gallium arsenide, arsenic-site tellurium complexed with arsenic-site selenium (Te_As–Se_As) by DFT (r2SCAN) (remark: the host may rearrange around Se_As–Te_As(0); at or just beyond a band edge in HSE06) => transition level ε(2+/0) measured from the VBM 1.13 eV
rutile (titanium dioxide), oxygen-site fluorine (F_O) by r2SCAN with HSE06 band edges (remark: further charges may be stable) => transition level ε(+/0) measured from the VBM 3.20 eV, transition level ε(+/0) measured down from the CBM 0.18 eV
PdGeSeS2 (space group C2/m, no. 12), sulfur-site nitrogen (N_S), Wyck. 4i, x/a = 0.13, y/b = 0, z/c = 0.96 by hybrid DFT (HSE06) => transition level ε(0/-) measured from the VBM 0.78 eV, transition level ε(0/-) measured down from the CBM 1.26 eV
lanthanum sulfide (space group Pnma, no. 62), sulfur-site nitrogen (N_S), crystallographic site 4c, frac. coords. [0.15, 0.25, 0.78] by r2SCAN+rVV10 with HSE06 band edges => transition level ε(2+/+) measured from the VBM 0.23 eV, transition level ε(2+/+) measured down from the CBM 1.49 eV, transition level ε(+/-) measured from the VBM 0.89 eV, transition level ε(+/-) measured down from the CBM 0.84 eV
Al4SbAs3 (space group P-43m), Al vacancy by r2SCAN+rVV10 with HSE06 band edges (remark: further charges may be stable) => transition level ε(3+/+) measured from the VBM 0.41 eV, transition level ε(3+/+) measured down from the CBM 0.95 eV, transition level ε(+/-) measured from the VBM 0.48 eV, transition level ε(+/-) measured down from the CBM 0.87 eV, transition level ε(-/2-) measured from the VBM 0.98 eV, transition level ε(-/2-) measured down from the CBM 0.38 eV
tetragonal erbium phosphate, oxygen-site carbon (C_O) by r2SCAN with HSE06 band edges (remark: further charges may be stable; 4f levels left out) => transition level ε(-/2-) measured from the VBM 5.28 eV, transition level ε(-/2-) measured down from the CBM 2.80 eV
AgAuIn2O4 (space group P-6m2), interstitial O by hybrid DFT (HSE06) (remark: further charges may be stable) => transition level ε(0/-) measured from the VBM 0.12 eV, transition level ε(0/-) measured down from the CBM 0.61 eV
bismuth oxide (space group P21/c, no. 14), oxygen-site nitrogen (N_O), atomic position 4e: 0.22, 0.05, 0.34 by hybrid DFT (HSE06) (remark: further charges may be stable) => transition level ε(3+/-) measured from the VBM 1.16 eV, transition level ε(3+/-) measured down from the CBM 2.18 eV
CuAlTeSe (space group Cc, no. 9), vacant selenium site (Va_Se) by r2SCAN with HSE06 band edges => transition level ε(2+/0) measured from the VBM 0.22 eV, transition level ε(2+/0) measured down from the CBM 1.94 eV, transition level ε(0/-) measured from the VBM 1.18 eV, transition level ε(0/-) measured down from the CBM 0.98 eV, transition level ε(-/2-) measured from the VBM 1.69 eV, transition level ε(-/2-) measured down from the CBM 0.47 eV
γ-indium monoselenide (space group R3m, no. 160), selenium-site chlorine (Cl_Se), 3a (0, 0, 0.28) by r2SCAN+rVV10 with HSE06 band edges => transition level ε(+/0) measured from the VBM 1.13 eV, transition level ε(+/0) measured down from the CBM 0.02 eV, transition level ε(0/-) measured from the VBM 1.14 eV, transition level ε(0/-) measured down from the CBM 0.01 eV
Nb2Pd3Se8 (space group Pbam, no. 55), palladium antisite on the niobium site (Pd_Nb) by r2SCAN with HSE06 band edges => transition level ε(+/0) measured from the VBM 0.18 eV, transition level ε(+/0) measured down from the CBM 0.83 eV, transition level ε(0/-) measured from the VBM 0.73 eV, transition level ε(0/-) measured down from the CBM 0.28 eV
Zn3BeTe4 (space group P-43m, no. 215), zinc-site aluminum (Al_Zn) by hybrid DFT (HSE06) => transition level ε(+/-) measured from the VBM 2.34 eV, transition level ε(+/-) measured down from the CBM 0.44 eV